Calculated properties

Formula	Symmetry	Case	measured	Functional	Result
Ac$_3$Cu$_3$Sb$_4$	I$\bar{4}$3d	-	-	r²SCAN+rVV10	volumetric mass density 8.76 g/cm3; energy relative to competing phases 10 meV atom⁻¹; cohesive energy 4.42 eV per atom
Tl3VO4	Imm2	-	-	r²SCAN+rVV10	volumetric mass density 8.01 g/cm3; cohesive energy 4.61 eV per atom
oxygen	Fmmm	-	O2 (solid): density 1.4 g/cm³	r²SCAN+D4	volumetric mass density 1.81 g/cm3; energy relative to competing phases -67 meV atom⁻¹
Li2Mn5Ga5	P-3m1	-	-	r²SCAN	volumetric mass density 6.11 g/cm3; cohesive energy 3.01 eV per atom; density of states at the Fermi level 0.49 per eV per atom
RbGeBr3	Pna21	-	-	r²SCAN	volumetric mass density 3.69 g/cm3; energy relative to competing phases -12 meV atom⁻¹; cohesive energy 2.92 eV per atom
NbCrSi	P$\bar{6}$2m	-	density 6.6 g/cm³ (Fe2P type, direct density measurement)	r²SCAN	volumetric mass density 6.53 g/cm3; cohesive energy 5.33 eV per atom; density of states at the Fermi level 0.48 per eV per atom
RbAuSe2	P4/mbm	-	-	r²SCAN+rVV10	volumetric mass density 6.34 g/cm3; energy relative to competing phases -55 meV atom⁻¹; cohesive energy 3.20 eV per atom
Rb3SeS2	P-62m	-	-	r²SCAN+rVV10	volumetric mass density 3.13 g/cm3; energy relative to competing phases 11 meV atom⁻¹; cohesive energy 2.99 eV per atom
LuCuS$_2$	P2$_1$/c	-	-	r²SCAN+rVV10	volumetric mass density 7.16 g/cm3; energy relative to competing phases 29 meV atom⁻¹; cohesive energy 5.26 eV per atom
NbRuSb half-Heusler	-	-	-	r²SCAN+rVV10	volumetric mass density 9.04 g/cm3; cohesive energy 5.94 eV per atom
CdAg	P$\bar{3}$m1	(2+2) SL	-	PBE	volumetric mass density 9.246 g/cm3; average distance from each atom to its closest neighbor 2.944 Å; unit-cell edge length a 3.057 Å; lattice constant c 9.779 Å; average distance from Cd to its 12 nearest neighbors 3.073 Å; average distance from Ag to its 12 nearest neighbors 3.000 Å
NdPt$_6$B$_2$	P6/mmm	-	-	r²SCAN+rVV10	volumetric mass density 14.94 g/cm3; energy relative to competing phases -56 meV atom⁻¹; density of states at the Fermi level 0.31 per eV per atom